First-principles data

Formula; Space group; Functional; Result; experimental value
Ti₂NbMo₃; Imma, orthorhombic; r2SCAN meta-GGA; "E_above_hull 73 meV per atom; cohesive energy 5.50 eV atom⁻¹; electronic density of states at the Fermi level N(EF) 1.47 per eV per atom; γ_bare 20.82 mJ/(mol K²); mass per unit volume 8.22 g/cm³"; -
La3Pd3Bi4; I-43d; r2SCAN+rVV10; "E_above_hull 16 meV per atom; cohesive energy 4.59 eV atom⁻¹; electronic density of states at the Fermi level N(EF) 0.70 per eV per atom; γ_bare 16.5 mJ/(mol K²); mass per unit volume 9.94 g/cm³; formation energy per atom including spin-orbit coupling -0.966 eV atom⁻¹"; -
YNiB₄; Cmmm, orthorhombic; r2SCAN meta-GGA; "E_above_hull 66 meV per atom; cohesive energy 6.16 eV atom⁻¹; electronic density of states at the Fermi level N(EF) 0.33 per eV per atom; γ_bare 4.68 mJ/(mol K²); mass per unit volume 5.49 g/cm³"; -
Ca₃Mg₉Pd₂; Immm, orthorhombic; r2SCAN meta-GGA; "E_above_hull 107 meV per atom; cohesive energy 2.34 eV atom⁻¹; electronic density of states at the Fermi level N(EF) 0.51 per eV per atom; γ_bare 16.9 mJ/(mol K²); mass per unit volume 2.71 g/cm³"; -
TaNb₆W; P4/mmm, tetragonal; r2SCAN meta-GGA; "E_above_hull 19 meV per atom; cohesive energy 6.82 eV atom⁻¹; electronic density of states at the Fermi level N(EF) 1.20 per eV per atom; γ_bare 22.72 mJ/(mol K²); mass per unit volume 10.81 g/cm³; formation energy per atom including spin-orbit coupling -0.005 eV atom⁻¹"; -
Ti₃TaRu₄; Pmmm, orthorhombic; r2SCAN meta-GGA; "E_above_hull 8 meV per atom; cohesive energy 6.63 eV atom⁻¹; electronic density of states at the Fermi level N(EF) 0.29 per eV per atom; γ_bare 5.44 mJ/(mol K²); mass per unit volume 10.26 g/cm³; formation energy per atom including spin-orbit coupling -0.737 eV atom⁻¹"; -
Tb₁₁Pd₄In₉; Cmmm, orthorhombic; r2SCAN meta-GGA; "E_above_hull 0.0 meV per atom; electronic density of states at the Fermi level N(EF) 0.50 per eV per atom; γ_bare 28.3 mJ/(mol K²); mass per unit volume 9.03 g/cm³; net magnetisation without the 4f contribution 0.35 μB per formula unit"; -
MnIr₅Al₄; P4/mmm, tetragonal; r2SCAN meta-GGA; "E_above_hull 9 meV per atom; cohesive energy 6.25 eV atom⁻¹; electronic density of states at the Fermi level N(EF) 0.15 per eV per atom; γ_bare 3.4 mJ/(mol K²); mass per unit volume 13.76 g/cm³; formation energy per atom including spin-orbit coupling -0.907 eV atom⁻¹"; -
NbAu₃; P4/mmm, tetragonal; r2SCAN meta-GGA; "E_above_hull 3 meV per atom; cohesive energy 4.30 eV atom⁻¹; electronic density of states at the Fermi level N(EF) 0.53 per eV per atom; γ_bare 5.04 mJ/(mol K²); mass per unit volume 16.23 g/cm³; formation energy per atom including spin-orbit coupling -0.138 eV atom⁻¹"; -
BiSnTe₂; Cmcm, orthorhombic; r2SCAN+rVV10; "E_above_hull 100 meV per atom; cohesive energy 2.91 eV atom⁻¹; electronic density of states at the Fermi level N(EF) 0.40 per eV per atom; γ_bare 3.76 mJ/(mol K²); mass per unit volume 7.60 g/cm³; formation energy per atom including spin-orbit coupling -0.155 eV atom⁻¹"; -
ordered SrGa₃.₅Al₀.₅; P4̄m2, tetragonal; r2SCAN meta-GGA; "E_above_hull 4 meV per atom; cohesive energy 3.17 eV atom⁻¹; electronic density of states at the Fermi level N(EF) 0.18 per eV per atom; γ_bare 2.15 mJ/(mol K²); mass per unit volume 5.47 g/cm³"; -
Y₂ScAu; Imm2, orthorhombic; r2SCAN meta-GGA; "E_above_hull 107 meV per atom; cohesive energy 4.37 eV atom⁻¹; electronic density of states at the Fermi level N(EF) 0.83 per eV per atom; γ_bare 7.80 mJ/(mol K²); mass per unit volume 6.70 g/cm³; formation energy per atom including spin-orbit coupling -0.465 eV atom⁻¹"; -
Sc2MnZn3; P63/mmc; r2SCAN meta-GGA; "E_above_hull 6 meV per atom; cohesive energy 2.96 eV atom⁻¹; electronic density of states at the Fermi level N(EF) 0.67 per eV per atom; γ_bare 9.42 mJ/(mol K²); mass per unit volume 5.61 g/cm³"; -
Ba2Pd4AuSb3; P-4m2; r2SCAN meta-GGA; "E_above_hull 15 meV per atom; cohesive energy 3.96 eV atom⁻¹; electronic density of states at the Fermi level N(EF) 0.46 per eV per atom; γ_bare 10.8 mJ/(mol K²); mass per unit volume 8.75 g/cm³; formation energy per atom including spin-orbit coupling -0.798 eV atom⁻¹"; -
Ba₂Zn₂In; Immm, orthorhombic; r2SCAN meta-GGA; "E_above_hull 42 meV per atom; cohesive energy 2.22 eV atom⁻¹; electronic density of states at the Fermi level N(EF) 0.72 per eV per atom; γ_bare 8.55 mJ/(mol K²); mass per unit volume 5.45 g/cm³"; -
NiPdGa₂; P2₁, monoclinic; r2SCAN meta-GGA; "E_above_hull 37 meV per atom; cohesive energy 4.10 eV atom⁻¹; electronic density of states at the Fermi level N(EF) 0.30 per eV per atom; γ_bare 2.80 mJ/(mol K²); mass per unit volume 9.32 g/cm³"; -
ScRh₆In₅; Cmmm, orthorhombic; r2SCAN meta-GGA; "E_above_hull 0.0 meV per atom; cohesive energy 4.72 eV atom⁻¹; electronic density of states at the Fermi level N(EF) 0.36 per eV per atom; γ_bare 10.3 mJ/(mol K²); mass per unit volume 10.43 g/cm³"; -
Mo₃B₂; Immm, orthorhombic; r2SCAN meta-GGA; "E_above_hull 109 meV per atom; cohesive energy 6.17 eV atom⁻¹; electronic density of states at the Fermi level N(EF) 0.48 per eV per atom; γ_bare 5.70 mJ/(mol K²); mass per unit volume 8.88 g/cm³"; Mo3B2 (tetragonal, P4/mbm): density 9.07 g/cm³ (theoretical density)
MnRh₄Zn₅; C2/m, monoclinic; r2SCAN meta-GGA; "E_above_hull 10 meV per atom; cohesive energy 3.67 eV atom⁻¹; electronic density of states at the Fermi level N(EF) 0.21 per eV per atom; γ_bare 5.0 mJ/(mol K²); mass per unit volume 9.77 g/cm³"; -
Ca₅Pd₆Ag; Immm, orthorhombic; r2SCAN meta-GGA; "E_above_hull 87 meV per atom; cohesive energy 3.73 eV atom⁻¹; electronic density of states at the Fermi level N(EF) 0.39 per eV per atom; γ_bare 11.0 mJ/(mol K²); mass per unit volume 6.47 g/cm³"; -
SrCuZrS₃; Cmcm, orthorhombic; r2SCAN meta-GGA; "E_above_hull 105 meV per atom; cohesive energy 5.01 eV atom⁻¹; electronic density of states at the Fermi level N(EF) 0.34 per eV per atom; γ_bare 4.80 mJ/(mol K²); mass per unit volume 4.64 g/cm³"; -
RbZnSbTe3; Cmcm; r2SCAN+rVV10; "E_above_hull 0.0 meV per atom; cohesive energy 2.73 eV atom⁻¹; electronic density of states at the Fermi level N(EF) 0.03 per eV per atom; γ_bare 0.42 mJ/(mol K²); mass per unit volume 5.44 g/cm³; formation energy per atom including spin-orbit coupling -0.586 eV atom⁻¹"; -
CaZn₂In; Fm3̄m, cubic; r2SCAN meta-GGA; "E_above_hull 140 meV per atom; cohesive energy 2.11 eV atom⁻¹; electronic density of states at the Fermi level N(EF) 0.27 per eV per atom; γ_bare 2.52 mJ/(mol K²); mass per unit volume 5.86 g/cm³"; -
AgPd₂Se₃; P3̄m1, trigonal; r2SCAN meta-GGA; "E_above_hull 2 meV per atom; cohesive energy 3.43 eV atom⁻¹; electronic density of states at the Fermi level N(EF) 0.05 per eV per atom; γ_bare 0.78 mJ/(mol K²); mass per unit volume 7.52 g/cm³"; -
SrFeTa₂N₄; Cmcm, orthorhombic; r2SCAN meta-GGA; "E_above_hull 132 meV per atom; cohesive energy 6.20 eV atom⁻¹; electronic density of states at the Fermi level N(EF) 0.13 per eV per atom; γ_bare 2.40 mJ/(mol K²); mass per unit volume 9.98 g/cm³; formation energy per atom including spin-orbit coupling -1.008 eV atom⁻¹"; -
LaPtIn₂; Cmcm, orthorhombic; r2SCAN meta-GGA; "E_above_hull 33 meV per atom; cohesive energy 4.47 eV atom⁻¹; electronic density of states at the Fermi level N(EF) 0.55 per eV per atom; γ_bare 5.16 mJ/(mol K²); mass per unit volume 9.38 g/cm³; formation energy per atom including spin-orbit coupling -0.860 eV atom⁻¹"; -
LaY2Sb3; P-3m1; r2SCAN+rVV10; "E_above_hull 7 meV per atom; cohesive energy 4.99 eV atom⁻¹; electronic density of states at the Fermi level N(EF) 0.11 per eV per atom; γ_bare 1.50 mJ/(mol K²); mass per unit volume 6.04 g/cm³; formation energy per atom including spin-orbit coupling -1.439 eV atom⁻¹"; -
KAgSbSe₃; P2₁/m, monoclinic; r2SCAN+rVV10; "E_above_hull 65 meV per atom; cohesive energy 3.01 eV atom⁻¹; electronic density of states at the Fermi level N(EF) 0.58 per eV per atom; γ_bare 8.16 mJ/(mol K²); mass per unit volume 5.14 g/cm³; formation energy per atom including spin-orbit coupling -0.509 eV atom⁻¹"; -
LaRuRh₂Ga₄; R3̄m, rhombohedral; r2SCAN meta-GGA; "E_above_hull 54 meV per atom; cohesive energy 4.73 eV atom⁻¹; electronic density of states at the Fermi level N(EF) 0.37 per eV per atom; γ_bare 6.88 mJ/(mol K²); mass per unit volume 8.70 g/cm³"; -
γ-TiH; P42/mmc; r2SCAN meta-GGA; "E_above_hull 0.0 meV per atom; cohesive energy 3.93 eV atom⁻¹; electronic density of states at the Fermi level N(EF) 0.44 per eV per atom; γ_bare 2.06 mJ/(mol K²); mass per unit volume 4.10 g/cm³"; -
La₃Pa₂UN₆; C2/m, monoclinic; r2SCAN meta-GGA; "E_above_hull 5 meV per atom; cohesive energy 6.59 eV atom⁻¹; electronic density of states at the Fermi level N(EF) 0.47 per eV per atom; γ_bare 13.4 mJ/(mol K²); mass per unit volume 10.04 g/cm³; formation energy per atom including spin-orbit coupling -1.720 eV atom⁻¹"; -
Ag₇Te₃Se; Cm, monoclinic; r2SCAN+rVV10; "E_above_hull 45 meV per atom; cohesive energy 2.99 eV atom⁻¹; electronic density of states at the Fermi level N(EF) 0.39 per eV per atom; γ_bare 10.1 mJ/(mol K²); mass per unit volume 7.63 g/cm³; formation energy per atom including spin-orbit coupling -0.042 eV atom⁻¹"; -